DFT results

r²SCAN+rVV10 run on La7AsS5 in Cmcm finished: unit cell volume = 1378 Å³, number of formula units Z = 4
GGA-PBEsol run on ZnPt3Ni8 in P4/mmm finished: unit-cell volume (Z = 1) = 142.0 Å³, volume per atom = 11.83 Å³
r2SCAN meta-GGA run on γ-Nb4N3 in I4/mmm finished: cell volume (14 atoms) = 166.5 Å³
LAK run on AlInB2N4 in I-42m finished: cell volume V = 147.5 Å³, number of formula units Z = 2
revPBE0 run on CaHgO2 in C2/m finished: conventional cell volume = 143.2 Å³, number of formula units Z = 2
r2SCAN meta-GGA run on Hf2SnP in P63/mmc finished: cell volume (Z = 2) = 163.8 Å³, volume per atom = 20.48 Å³
r2SCAN meta-GGA run on MoVKO6 in Cm finished: cell volume (18 atoms) = 262.1 Å³
HSE12s run on K2N2Cl in C2/m finished: unit-cell volume (Z = 2) = 240.1 Å³, volume per atom = 24.01 Å³
r2SCAN meta-GGA run on Pd14VTa in P4/mmm finished: cell volume (16 atoms) = 238.7 Å³
HSE06 hybrid DFT run on half-Heusler IrZrSb finished: unit cell volume (Z = 4) = 250.2 Å³, volume per atom = 20.85 Å³
GGA-PBEsol run on MgSnPb2Se4 in Pm finished: unit cell volume = 241.6 Å³, number of formula units Z = 1, volume per atom = 30.20 Å³
r2SCAN meta-GGA run on Ag2LaO4 in I41/a finished: volume of the conventional unit cell = 386.4 Å³, number of formula units Z = 4
r2SCAN meta-GGA run on Mn2PtAl in P63/mmc finished: volume of the conventional unit cell (24 atoms) = 355.0 Å³
SevenNet-l3i5 (machine-learned potential) run on SnK2MgS4 in P-42m finished: cell volume = 250.4 Å³, number of atoms in the cell = 8
r2SCAN meta-GGA run on alpha-ThSi2 finished: unit-cell volume (12 atoms) = 246.2 Å³, volume per atom = 20.52 Å³
WC run on Ga2InScO6 in R3 finished: cell volume (hexagonal axes) = 330.3 Å³, number of atoms in the cell = 30
r²SCAN+rVV10 run on Mo22W3S47 in P31m finished: unit-cell volume (72 atoms) = 1288 Å³, volume per atom = 17.89 Å³
r²SCAN+rVV10 run on Al2CdTe4 in Pc finished: unit-cell volume = 453.0 Å³, number of formula units Z = 2, volume per atom = 32.36 Å³
HSE03 run on 3R-AlCuO2 finished: unit cell volume (hexagonal axes) = 119.6 Å³, number of formula units Z = 3
SevenNet-l3i5 (machine-learned potential) run on ZnNi6Zr in P-6m2 finished: unit cell volume = 98.10 Å³, number of formula units Z = 1
GGA-PBEsol run on ZrHfN2 in P-6m2 finished: unit cell volume (4 atoms) = 47.51 Å³
r2SCAN meta-GGA run on Mo2Sm2C3 in C2/m finished: unit cell volume (Z = 2) = 218.5 Å³
GGA-PBEsol run on Mn17La2 in R-3m (remark: doubtful) finished: unit cell volume (hexagonal axes, 57 atoms) = 736.0 Å³, volume per atom = 12.91 Å³
GGA-PBEsol run on V3Si2 in P4/mbm finished: volume of the unit cell (10 atoms) = 129.3 Å³